crystal  symmetry  functional  result
Cu₆InO₈  Fm-3m  r²SCAN  mean Cu spin magnetic moment including the spin polarization it induces 0.60 μB
FeV₃O₈  Cm  r²SCAN  mean Fe spin magnetic moment including the spin polarization it induces 4.61 μB
KLiFe2Br8  P-3  r2SCAN+U+rVV10  mean Fe spin magnetic moment including the spin polarization it induces 5 μB
HfMoO₄  I4₁/amd  r2SCAN+U  mean Mo spin magnetic moment including the spin polarization it induces 2 μB